Task: estimate the r2SCAN meta-GGA result for Ba2Rh4InSn (P-3m1).
Answer: atomisation energy per atom 4.39 eV/atom, N(EF) 0.42 per eV per atom, bare linear specific-heat coefficient γb 7.84 mJ/(mol K²), density 7.46 g/cm³ and energy of formation including the spin-orbit interaction -0.451 eV/atom

Task: estimate the r2SCAN meta-GGA result for V3La5O7Se6 (Pmmn).
Answer: atomisation energy per atom 5.97 eV/atom, N(EF) 0.34 per eV per atom, bare linear specific-heat coefficient γb 17.0 mJ/(mol K²) and density 6.34 g/cm³

Task: estimate the r2SCAN meta-GGA result for SnIn4 (C2/m).
Answer: atomisation energy per atom 2.52 eV/atom, N(EF) 0.44 per eV per atom, bare linear specific-heat coefficient γb 5.15 mJ/(mol K²), density 7.23 g/cm³ and energy of formation including the spin-orbit interaction 0.048 eV/atom

Q: What does r2SCAN meta-GGA give for In8SnBi2 (Immm)?
A: The atomisation energy per atom is 2.42 eV/atom, the N(EF) is 0.39 per eV per atom, the bare linear specific-heat coefficient γb is 10.0 mJ/(mol K²), the density is 7.65 g/cm³ and the energy of formation including the spin-orbit interaction is 0.043 eV/atom.

Q: What does r2SCAN meta-GGA give for CaBa3 (P2/m)?
A: The atomisation energy per atom is 2.04 eV/atom, the N(EF) is 1.08 per eV per atom, the bare linear specific-heat coefficient γb is 10.16 mJ/(mol K²) and the density is 3.18 g/cm³.

Q: What does r2SCAN meta-GGA give for PaCe2Li3Se6 (C2/m)?
A: The atomisation energy per atom is 4.62 eV/atom, the N(EF) is 0.45 per eV per atom, the bare linear specific-heat coefficient γb is 12.7 mJ/(mol K²), the density is 5.55 g/cm³ and the energy of formation including the spin-orbit interaction is -1.764 eV/atom.

Q: What does r2SCAN+rVV10 give for U3CeK3Te8 (R-3m)?
A: The atomisation energy per atom is 4.31 eV/atom, the N(EF) is 0.24 per eV per atom, the bare linear specific-heat coefficient γb is 8.5 mJ/(mol K²) and the density is 5.70 g/cm³.

When In (I4/mmm) is measured, the cohesive energy is 244 kJ/mol (heat of atomization at 298 K). When In (face-centred tetragonal, I4/mmm) is measured, the density is 7.31 g/cm³ (293 K). When In (tetragonal, I4/mmm) is measured, the Sommerfeld coefficient is 1.6 mJ/(mol K²).
Q: What does r2SCAN meta-GGA give for In (R-3m)?
A: The atomisation energy per atom is 2.39 eV/atom, the N(EF) is 0.46 per eV per atom, the bare linear specific-heat coefficient γb is 1.08 mJ/(mol K²) and the density is 7.24 g/cm³.

Q: What does r2SCAN meta-GGA give for In2Sn (I4/mmm)?
A: The atomisation energy per atom is 2.61 eV/atom, the N(EF) is 0.47 per eV per atom, the bare linear specific-heat coefficient γb is 3.33 mJ/(mol K²), the density is 7.20 g/cm³ and the energy of formation including the spin-orbit interaction is 0.080 eV/atom.

Q: What does r2SCAN meta-GGA give for Ti5MoMn6 (Immm)?
A: The atomisation energy per atom is 4.13 eV/atom, the N(EF) is 0.73 per eV per atom, the bare linear specific-heat coefficient γb is 20.6 mJ/(mol K²) and the density is 6.89 g/cm³.

Task: estimate the r2SCAN meta-GGA result for In7Np (Fm-3m).
Answer: atomisation energy per atom 2.81 eV/atom, N(EF) 0.53 per eV per atom, bare linear specific-heat coefficient γb 10.00 mJ/(mol K²), density 8.32 g/cm³ and energy of formation including the spin-orbit interaction -0.153 eV/atom

Q: What does r2SCAN meta-GGA give for Ga2ZnMn3 (P4/mmm)?
A: The atomisation energy per atom is 2.98 eV/atom, the N(EF) is 0.47 per eV per atom, the bare linear specific-heat coefficient γb is 6.60 mJ/(mol K²) and the density is 7.26 g/cm³.

Task: estimate the r2SCAN meta-GGA result for Al2Mn2V3 (R-3m).
Answer: atomisation energy per atom 4.27 eV/atom, N(EF) 0.22 per eV per atom, bare linear specific-heat coefficient γb 3.64 mJ/(mol K²) and density 5.51 g/cm³

Task: estimate the r2SCAN meta-GGA result for Zr6HfSc2 (C2/m).
Answer: atomisation energy per atom 5.36 eV/atom, N(EF) 1.07 per eV per atom, bare linear specific-heat coefficient γb 22.59 mJ/(mol K²), density 6.40 g/cm³ and energy of formation including the spin-orbit interaction 0.037 eV/atom

Task: estimate the r2SCAN meta-GGA result for MgIn5Sn2 (Pbam).
Answer: atomisation energy per atom 2.50 eV/atom, N(EF) 0.46 per eV per atom, bare linear specific-heat coefficient γb 8.64 mJ/(mol K²), density 6.77 g/cm³ and energy of formation including the spin-orbit interaction 0.027 eV/atom

Q: What does r2SCAN meta-GGA give for Fe2Ba2N3 (Cmce)?
A: The atomisation energy per atom is 4.54 eV/atom, the N(EF) is 0.32 per eV per atom, the bare linear specific-heat coefficient γb is 5.25 mJ/(mol K²) and the density is 5.57 g/cm³.

Task: estimate the r2SCAN meta-GGA result for FeMn3Ta2 (R-3m).
Answer: atomisation energy per atom 5.11 eV/atom, N(EF) 0.89 per eV per atom, bare linear specific-heat coefficient γb 12.66 mJ/(mol K²), density 11.86 g/cm³ and energy of formation including the spin-orbit interaction -0.072 eV/atom

Q: What does r2SCAN meta-GGA give for CoNbAs2 (Pnma)?
A: The atomisation energy per atom is 4.69 eV/atom, the N(EF) is 0.50 per eV per atom, the bare linear specific-heat coefficient γb is 4.72 mJ/(mol K²) and the density is 8.20 g/cm³.

Task: estimate the r2SCAN+rVV10 result for Ba2SnTeSe5 (Cmc21).
Answer: atomisation energy per atom 3.87 eV/atom, N(EF) 0.12 per eV per atom, bare linear specific-heat coefficient γb 2.61 mJ/(mol K²), density 5.43 g/cm³ and energy of formation including the spin-orbit interaction -1.209 eV/atom

Task: estimate the r2SCAN meta-GGA result for Mg2AuIn8 (P4/mmm).
Answer: atomisation energy per atom 2.46 eV/atom, N(EF) 0.41 per eV per atom, bare linear specific-heat coefficient γb 10.6 mJ/(mol K²), density 7.25 g/cm³ and energy of formation including the spin-orbit interaction -0.097 eV/atom

Task: estimate the r2SCAN meta-GGA result for Pb3In5 (P4/mmm).
Answer: atomisation energy per atom 2.55 eV/atom, N(EF) 0.51 per eV per atom, bare linear specific-heat coefficient γb 9.52 mJ/(mol K²), density 8.81 g/cm³ and energy of formation including the spin-orbit interaction 0.008 eV/atom

Q: What does r2SCAN meta-GGA give for In3Fe (P42/mnm)?
A: The atomisation energy per atom is 2.91 eV/atom, the N(EF) is 0.24 per eV per atom, the bare linear specific-heat coefficient γb is 2.28 mJ/(mol K²) and the density is 7.62 g/cm³.

Task: estimate the r2SCAN meta-GGA result for Rh4CaBa (F-43m).
Answer: atomisation energy per atom 4.56 eV/atom, N(EF) 0.81 per eV per atom, bare linear specific-heat coefficient γb 11.40 mJ/(mol K²) and density 8.60 g/cm³

Q: What does r2SCAN meta-GGA give for Cu2V3 (I4/mmm)?
A: The atomisation energy per atom is 4.36 eV/atom, the N(EF) is 0.62 per eV per atom, the bare linear specific-heat coefficient γb is 7.35 mJ/(mol K²) and the density is 7.28 g/cm³.

Q: What does r2SCAN meta-GGA give for Ga4In2Ca (Cmcm)?
A: The atomisation energy per atom is 2.88 eV/atom, the N(EF) is 0.28 per eV per atom, the bare linear specific-heat coefficient γb is 4.55 mJ/(mol K²) and the density is 5.83 g/cm³.

Task: estimate the r2SCAN meta-GGA result for Ga2Rh3Co (P4/mmm).
Answer: atomisation energy per atom 4.93 eV/atom, N(EF) 0.52 per eV per atom, bare linear specific-heat coefficient γb 7.32 mJ/(mol K²) and density 10.56 g/cm³

Task: estimate the r2SCAN+rVV10 result for Np2UK2Te6 (C2/m).
Answer: atomisation energy per atom 4.26 eV/atom, N(EF) 0.09 per eV per atom, bare linear specific-heat coefficient γb 2.4 mJ/(mol K²), density 6.02 g/cm³ and energy of formation including the spin-orbit interaction -1.254 eV/atom

Q: What does r2SCAN meta-GGA give for Au2Ba13 (P-1)?
A: The atomisation energy per atom is 2.45 eV/atom, the N(EF) is 0.95 per eV per atom, the bare linear specific-heat coefficient γb is 33.8 mJ/(mol K²), the density is 3.94 g/cm³ and the energy of formation including the spin-orbit interaction is -0.233 eV/atom.

Task: estimate the r2SCAN meta-GGA result for GaIn3 (Cmcm).
Answer: atomisation energy per atom 2.46 eV/atom, N(EF) 0.44 per eV per atom, bare linear specific-heat coefficient γb 4.20 mJ/(mol K²) and density 7.09 g/cm³

Task: estimate the r2SCAN meta-GGA result for Al4V2Y (I4/mmm).
Answer: atomisation energy per atom 4.42 eV/atom, N(EF) 0.44 per eV per atom, bare linear specific-heat coefficient γb 7.28 mJ/(mol K²) and density 4.14 g/cm³

In experiments on Bi3Te2S (P-3m1), the density is 8.03 g/cm³ (sulphotsumoite, from X-ray cell).
Q: What does r2SCAN+rVV10 give for Bi3Te2S (P-3m1)?
A: The atomisation energy per atom is 2.90 eV/atom, the N(EF) is 0.03 per eV per atom, the bare linear specific-heat coefficient γb is 0.48 mJ/(mol K²), the density is 7.80 g/cm³ and the energy of formation including the spin-orbit interaction is -0.212 eV/atom.

Q: What does r2SCAN meta-GGA give for Al2RhV (P4/mmm)?
A: The atomisation energy per atom is 5.01 eV/atom, the N(EF) is 0.63 per eV per atom, the bare linear specific-heat coefficient γb is 5.92 mJ/(mol K²) and the density is 6.15 g/cm³.